Computed values

We ran r2SCAN+D4 on BiOF in Pnma and found that its unit-cell volume is 172.4 Å³ and its number of formula units Z is 4. When NaRhS$_{2}$ in P-3m1 is calculated with r2SCAN+D3(BJ)-ATM, the volume of the conventional unit cell is 70.08 Å³, the number of atoms in the cell is 4 and the volume per atom is 17.52 Å³. When Ga$_{3}$N$_{2}$As in P3m1 is calculated with PET-MAD-S 1.6 (machine-learned potential), the unit-cell volume (6 atoms) is 87.73 Å³. When RbIBr in Cm is calculated with DFT (PBEsol), the conventional cell volume is 1070 Å³ and the number of atoms in the cell is 24. We ran DFT (PBE) on Mn$_{3}$Si in Fm-3m and found that its unit cell volume (Z = 4) is 179.8 Å³. When Y$_{2}$PdAs$_{2}$ in P6$_{3}$/mmc is calculated with r2SCAN meta-GGA, the conventional cell volume is 220.9 Å³ and the number of atoms in the cell is 10. We ran DFT (PBEsol) on ZrPt$_{2}$Si$_{2}$ in I4/mmm and found that its conventional cell volume is 157.9 Å³, its number of atoms in the cell is 10 and its volume per atom is 15.79 Å³. We ran DFT (PBEsol) on LiPF6 in R-3 and found that its unit cell volume (hexagonal axes, Z = 3) is 265.1 Å³ and its volume per atom is 11.05 Å³. We ran HISS on Fr$_{2}$PdPtH$_{4}$ in Amm2 and found that its unit cell volume is 370.9 Å³ and its number of atoms in the cell is 16. We ran r2SCAN meta-GGA on CdSe$_{2}$O$_{5}$ in C2/c and found that its unit cell volume is 486.1 Å³, its number of formula units Z is 4 and its volume per atom is 15.19 Å³. When CaRe$_{2}$O$_{8}$ in P-3m1 is calculated with r2SCAN+rVV10, the volume of the unit cell (11 atoms) is 169.8 Å³. We ran PET-MAD-S 1.6 (machine-learned potential) on Zr$_{2}$Ti$_{2}$Si$_{3}$GeTe$_{4}$ in C2 (remark: doubtful: it relaxed to a cell whose proportions differ from the given one's by over 8%) and found that its cell volume (48 atoms) is 1050 Å³.